First-principles data

r2SCAN+rVV10 predicts that La$_4$N$_2$Te$_2$Se (C2/m) has an n-type DOS effective mass of 1.8 m_0, a conduction-band effective DOS at room temperature of 6.2e+19 cm^-3, an energy separation between the two lowest conduction bands of 1.07 eV, a hole effective mass of 0.66 m_0, a hole DOS effective mass of 1.1 m_0 and a VB effective density of states at room temperature of 2.8e+19 cm^-3. r2SCAN predicts that CsCmMo2O8 (Pccm) has an n-type DOS effective mass of 4.2 m_0, a conduction-band effective DOS at room temperature of 2.2e+20 cm^-3, an energy separation to the next conduction band of the same spin of 0.02 eV, a hole effective mass of 12 m_0, a hole DOS effective mass of 10 m_0 and a VB effective density of states at room temperature of 8.1e+20 cm^-3.